Calculated properties

monoclinic NaCrVSe4 in Pm by r2SCAN shifted to the HSE06 gap → 589 nm refractive index for polarization 8° off the c-axis 2.68, refractive index nb at 589 nm 2.98, refractive index nearly perpendicular to (100) at a wavelength of 589 nm 3.32
trigonal B3As2Sb in P3m1, -2.25% biaxial strain in the (10-10) plane, other dimensions held by GW (G0W0@r2SCAN) → theoretical band gap 1.14 eV
cubic La4Rh7Bi6 in Im-3m by DFT-r2SCAN → plasma frequency 2.44 eV, vF,rms 3.02 ×10⁵ m/s, ρλ 25.7 ×10⁻¹⁶ Ω m²
CaCu2F6 in I4/mmm by DFT-r2SCAN → electron mass m* in the basal (ab) plane 4.7 mₑ, effective electron mass in the c direction 2.8 mₑ
orthorhombic TbErAg2Se4 in Cmm2, antisite Tb on the Er sublattice, in the growth that favours it most by r2SCAN with HSE06 band edges → formation energy for EF in the middle of the band gap -0.02 eV
LaAlSe2 in Pm by DFT-r2SCAN → average on-site IFC (La) 119 N/m, average on-site IFC (Al) 101 N/m, average on-site IFC (Se) 95 N/m
monoclinic KThO(AsO4) in C2/c by DFT-r2SCAN → Th NQCC (absolute value) 3985 MHz, highest nuclear quadrupole resonance frequency of thorium 1087 MHz, As-site Vzz -1.24 ×10²¹ V/m², As-site field-gradient asymmetry parameter 0.43, As NQCC (absolute value) 9.35 MHz, highest nuclear quadrupole resonance frequency of arsenic 4.81 MHz
orthorhombic BaSn2O3 in Pnn2 by DFT-r2SCAN → energy above the convex hull 98 meV per atom, crystal binding energy relative to isolated atoms 4.80 eV atom⁻¹, theoretical density 5.47 g/cc, formation energy per atom including spin-orbit coupling -1.948 eV atom⁻¹
SnO2, Hf migration by the vacancy mechanism, rutile, on Sn's site, paired with a vacancy of Sn, charge -4 by RPA+ on HSE06's orbitals (remark: r2SCAN's barrier changed by -0.36 eV from the smaller supercell to the larger, so it may not be converged in the cell's size; r2SCAN's value in the smaller cell, where this and the later corrections are taken, differs from the larger cell's by 0.36 eV; this method missed its lab check) → migration barrier along [0 0 1] 3.48 eV
tetragonal Fr3ScF6 in I4/m by PET-MAD-S 1.6+D3(BJ) (machine-learned potential) → lowest q = 0 optical phonon frequency ν_opt (minus sign if imaginary) 49.04 1/cm
orthorhombic Na3ReO4 in Imm2 by HSEsol (remark: doubtful) → conduction-band effective mass 4.74 mₑ
tetragonal ZnV2O4 in I41/a by r2SCAN+U → heat capacity per unit mass at 300 K 0.572 J/g·K
monoclinic Hf3TiN in C2/m by DFT-r2SCAN → formation energy per atom -0.78 eV atom⁻¹
tetragonal AgHg2AlS4 in I-42m, (101) face, outermost layer half a plane of Ag, subsurface S, from the bulk band edges by DFT-HSE06 → surface IP 6.56 eV
orthorhombic Cu2HgGeTe2S2 in Fmm2 by DFT-HSE06 → theoretical minimum direct band gap 0.55 eV, theoretical Eg (with SOC) 0.37 eV
C10H12Br4CoN2 in P-1 by r2SCAN+rVV10 → energy above the convex hull 166 meV per atom, crystal binding energy relative to isolated atoms 4.52 eV atom⁻¹, theoretical density 2.32 g/cc
triclinic BaAg(SeO4)2 in P-1 by DFT-r2SCAN → net magnetization 0.00 μB/atom
Ti8FeNi3 in P4/mmm by DFT-r2SCAN → number of electrons in occupied 3d states per Ti atom 3.0, titanium 3d band centre (filled states only, Fermi level at zero) -1.56 eV, number of electrons in occupied 3d states per Fe atom 7.0, iron 3d band centre (filled states only, Fermi level at zero) -1.80 eV, number of electrons in occupied 3d states per Ni atom 8.8, nickel 3d band centre (filled states only, Fermi level at zero) -2.51 eV
orthorhombic Rb2Pd3Se4 in Fddd by r2SCAN+rVV10 and r2SCAN → ⟨ħω_LO⟩ 11 meV
monoclinic Fe4Pt3Ni2 in C2/m, on the lattice of Fe4Pt3Pd2 by PBEsol+DMFT → largest long-lived d-shell local moment in the paramagnetic state 2.673 Bohr magnetons, largest instantaneous d-shell magnetic moment 2.873 Bohr magnetons
orthorhombic Ta2SiC in Imm2, on the lattice of W2SiC by PET-MAD-S 1.6 (machine-learned potential) → lowest q = 0 optical phonon frequency ν_opt (minus sign if imaginary) 151.9 1/cm
tetragonal Sc4AuGa3 in P4/mmm, Pt dopant on an Au site, 1 in 4 by DFT-PBEsol → density of states N(E) averaged over approximately EF ± 0.4 eV 0.649 states/eV per atom
monoclinic Y2NiSn3 in Cm by DFT-r2SCAN → Y 4d PDOS at EF (states/eV/Y atom) 0.96, Ni 3d PDOS at EF (states/eV/Ni atom) 0.57, Sn 5s PDOS at EF (states/eV/Sn atom) 0.046, Sn 5p PDOS at EF (states/eV/Sn atom) 0.35
Al5C3N in P63/mmc, interstitial S by the study of a defect (r2SCAN, against HSE06's band edges) → defect formation energy at mid-gap under the most favorable growth conditions 5.17 eV, ΔEf of the interstitial (EF at mid-gap, μ of the pure element) 3.07 eV
Ag2ZnSiTe4 in I-4, Ag vacancy, site 2a at 0 0 0 by DFT-HSE06 → transition level ε(0/−) measured from the VBM 0.04 eV, transition level ε(0/−) measured down from the CBM 1.51 eV
triclinic Na3Li3Mn2(CO3)2(PO4)2 in P1 by DFT-HSE06 → theoretical band gap 5.16 eV
Pd2Ni2GeSi in P4mm by DFT-HSE06 → density of states N(E) averaged over approximately EF ± 0.2 eV 0.107 states/eV per atom
tetragonal Ba3GeO5 in P4/ncc, at 300 K by DFT-r2SCAN → size of cubic forces relative to harmonic forces in per cent for classical thermal motion 17, percentage contribution of four-phonon processes to the scattering of heat-carrying phonons 19, percentage of κ_lat carried by phonon coherences 35
Ag4Sn in I4/m by DFT-HSE06 → formation energy per atom -0.02 eV atom⁻¹
monoclinic BeBO3 in P21/c by DFT-r2SCAN → direction-averaged CLTE at 300 K (full QHA with r2SCAN) 1.3 10⁻⁶/K, fraction of the positive contribution to thermal expansion canceled by modes with negative Grüneisen parameters at 300 K (r2SCAN) 67 %, Eα² at 300 K (Young's modulus E, mean linear CTE α from r2SCAN) 0.2 J/(m³ K²)
tetragonal RuRh5Pd2 in I4/mmm by DFT-r2SCAN → interband imaginary permittivity ε″ at 0.5 eV 270, interband imaginary permittivity ε″ at 0.75 eV 160, interband imaginary permittivity ε″ at 1 eV 90, interband imaginary permittivity ε″ at 1.25 eV 58, interband imaginary permittivity ε″ at 1.5 eV 44, interband imaginary permittivity ε″ at 2 eV 29
chalcopyrite GaAlP2, antisite Al on the Ga sublattice, in the growth that favours it most by r2SCAN with HSE06 band edges → formation energy (charge 0, Fermi level at VBM) -0.02 eV